formula & symmetry & theory & incompressibility [GPa] \\
\hline
Ti2MoSi6 & C222 & r2SCAN & 172 \\
Li2MgPb & Fm-3m & LDA & 35 \\